Crystal & Theory & Unit cell volume (Z = 12) [Å³] \\
\hline
moganite (SiO2) & r2SCAN+rVV10 & 437.3 \\